DFT results

- Sn2Ge2STe3 (R3m): PET-OMat-S (machine-learned potential) unit cell volume (hexagonal axes) 694.3 Å³, number of formula units Z 3
- Ti4Ge3O (Cmmm): HSE12s unit cell volume (Z = 2) 246.4 Å³, volume per atom 15.40 Å³
- titanium iridium oxide TiIr2O6 (Pmn2_1): r²SCAN unit cell volume (18 atoms) 190.4 Å³
- Cs3As2Br6Cl3 (P-3m1): r2SCAN+rVV10 unit cell volume (14 atoms) 447.2 Å³